Simulation summary

According to r2SCAN+rVV10 shifted to the HSE06 gap, As2NaPb2Rb (P3m1) has a long-wavelength refractive index of 3.45, an electronic contribution to the dielectric constant of 11.9, a refractive index at 589 nm of 4.18, a Δn(λ → ∞) of 0.362, a birefringence value (Δn) at λ = 589 nm of 1.023 and a direct absorption edge (α = 1 μm⁻¹) of 0.78 eV.